Calculated properties

Formula, Space group, System, Theory, ΔH_sol(Bi) [eV], Solution energy of Bi at the solubility limit [eV], Lattice volume change per dissolved bismuth atom [Å³]
Sc3Hf5N8, R-3m, dilute Bi solute, r2SCAN, 5.71, 5.71, 10.3